Simulation summary

Formula & Space group & System & Functional & Remark & Result \\
\hline
V$_{2}$C & No. 166 & - & PET-OMAD-S (machine-learned potential) & - & lowest zone-center optical phonon frequency (negative if imaginary) 282.7 cm⁻¹ \\
Hf2RuRh & Fm-3m & - & DFT-r2SCAN & - & density of states at the Fermi energy 0.74 per eV per atom \\
BaMnCr2O8 & P-3m1 & - & DFT-HSE06 & - & calculated smallest direct band-gap energy E$_{g}$,dir 2.73 eV \\
GeSiS$_{3}$ & No. 14 & S-on-Si antisite defect (SSi) & r2SCAN+rVV10 with HSE06 band edges & - & double donor level (2+/1+) above E$_{v}$ 0.37 eV; double donor level (2+/1+) below E$_{c}$ 2.53 eV; donor level (1+/0) above E$_{v}$ 0.63 eV; donor level (1+/0) below E$_{c}$ 2.27 eV; double acceptor level (1−/2−) above E$_{v}$ 1.60 eV; double acceptor level (1−/2−) below E$_{c}$ 1.30 eV \\
Sc$_{2}$ZrCo$_{4}$Ge$_{4}$ & No. 71 & - & DFT-r2SCAN & - & formation energy per atom -0.57 eV/atom \\
Au$_{3}$In & No. 221 & - & r2SCAN+SOC & - & near-Fermi-level density of states (DOS, window half-width ≈ 0.2 eV) 0.305 states/eV per atom; Fermi-surface average of v$_{F}$ 11.99 10⁵ m/s \\
PdPtSbO$_{6}$ & No. 15 & - & DFT-r2SCAN & - & Pd 4d PDOS per atom integrated over occupied states 8.2; DOS-weighted average of E − E$_{VBM}$ over occupied Pd 4d states -3.12 eV; Pt 5d PDOS per atom integrated over occupied states 7.6; DOS-weighted average of E − E$_{VBM}$ over occupied Pt 5d states -4.21 eV; Sb 5s PDOS per atom integrated over occupied states 0.7; DOS-weighted average of E − E$_{VBM}$ over occupied Sb 5s states -8.71 eV \\
Na$_{2}$SeO$_{4}$ & No. 70 & - & DFT-r2SCAN & - & rms vibrational amplitude of sodium along a single axis at T = 298 K 0.133 Å; rms vibrational amplitude of selenium along a single axis at T = 298 K 0.097 Å; rms vibrational amplitude of oxygen along a single axis at T = 298 K 0.131 Å \\
Hf2FeCu3Al2 & P3m1 & - & r2SCAN+rVV10 & - & near-Fermi-level density of states (DOS, window half-width ≈ 0.2 eV) 0.695 states/eV per atom \\
SrHf(BO3)2 & R-3 & - & DFT-r2SCAN & - & ρ$_{calc}$ 5.26 g/cc; energy above the convex hull of competing phases -18 meV/atom; cohesive energy E$_{c}$ 6.95 eV/atom \\
YBiSe$_{3}$ & No. 11 & Y-on-Bi antisite defect (YBi), at the allowed chemical potentials that minimize its formation energy & r2SCAN+rVV10 with HSE06 band edges & - & E$_{f}$(q = +2, E$_{F}$ = E$_{VBM}$) 0.27 eV; E$_{f}$(q = 0, E$_{F}$ = E$_{VBM}$) -0.06 eV \\
HfZr$_{2}$S$_{2}$Se$_{4}$ & No. 156 & - & r2SCAN+D3(BJ) & - & m$_{e}$* 0.55 m_0 \\
LaAcAs2 & R-3m, rhombohedral & - & r2SCAN+rVV10 & - & m$_{e}$* 0.17 m_0 \\
ScPb & No. 11 & - & PET-OMAD-S (machine-learned potential) & - & atomic volume 24.5 Å³/atom \\
La$_{3}$TiP$_{5}$ & No. 193 & - & r2SCAN with spin–orbit coupling & The undoped crystal's own electrons and holes change the coefficient by 10 μV/K or more up to 10²¹ per cm³ at 300 K, up to 10²¹ at 600 K and up to 10²¹ at 900 K, and the second set's often at heavier doping and lower temperature too. Those values hang on the overlap, and on giving electrons and holes the same relaxation time. r2SCAN can close a real gap. HSE06 gives these bands no gap & intrinsic σ/τ along the a axis at room temperature 63 ×10¹⁸ per Ω m s; intrinsic σ/τ along the a axis at 600 K 62 ×10¹⁸ per Ω m s; intrinsic σ/τ along the a axis at 900 K 63 ×10¹⁸ per Ω m s; undoped conductivity σ along lattice vector c divided by scattering time τ at room temperature 550 ×10¹⁸ per Ω m s; undoped conductivity σ along lattice vector c divided by scattering time τ at 600 K 540 ×10¹⁸ per Ω m s; undoped conductivity σ along lattice vector c divided by scattering time τ at 900 K 530 ×10¹⁸ per Ω m s \\
Hg$_{2}$V$_{3}$Br$_{8}$ & No. 12 & - & r2SCAN+U+rVV10 & - & local magnetic moment on Hg -0.03 μB \\